Simulation summary

crystal & space group & method & result \\
\hline
Ba$_{3}$Lu$_{2}$O$_{6}$ & I4/mmm & GGA-PBEsol & volume of the conventional unit cell 386.4 Å³; number of formula units Z 2 \\
TiV3W6Hg2 & P4/nmm & r²SCAN & volume of the conventional unit cell (Z = 2) 394.1 Å³ \\
germanium & Cmmm & LDA & volume of the conventional unit cell (2 atoms) 36.05 Å³ \\
Rb2CdI2Cl2 & I4/mmm & GGA-PBEsol & volume of the conventional unit cell (14 atoms) 492.8 Å³; volume per atom 35.20 Å³ \\
W$_{2}$TaVC$_{2}$ & Cm & PET-OMat-S (machine-learned potential) & volume of the conventional unit cell 151.6 Å³; number of formula units Z 2 \\
TaRh$_{2}$Ru & P4/mmm & GGA-PBEsol & volume of the conventional unit cell 56.96 Å³; number of atoms in the cell 4 \\
ScPd7Au4 & P-1 & r²SCAN & volume of the conventional unit cell (12 atoms) 192.2 Å³ \\
In$_{3}$Se$_{4}$ & C2/m & r2SCAN+rVV10 & volume of the conventional unit cell 351.8 Å³; number of atoms in the cell 14 \\
LaTiNi$_{2}$Ge$_{2}$ & P$\bar{3}$m1 & GGA-PBEsol & volume of the conventional unit cell (6 atoms) 101.5 Å³ \\
BeZn$_{3}$Te$_{4}$ & I$\bar{4}$2m & r²SCAN & volume of the conventional unit cell 431.4 Å³; number of formula units Z 2; volume per atom 26.96 Å³ \\
Y$_{3}$TlP$_{4}$ & Pm$\bar{3}$m & LDA & volume of the conventional unit cell 174.1 Å³; number of atoms in the cell 8 \\
fcc elemental cadmium & - & r²SCAN & volume of the conventional unit cell (4 atoms) 86.31 Å³ \\